First-principles data

Q: What does r2SCAN + spin-orbit coupling give for Sr$_3$Co(CN)$_3$ (P6$_3$/m)?
A: The r²SCAN energy gap with spin-orbit interaction is 1.24 eV.